r2SCAN+D3(BJ) predicts that a 2D sheet of Pt3Se7TeTi (Cm) (1 layer) (remark: doubtful) has a VBM depth below vacuum of 5.7 eV.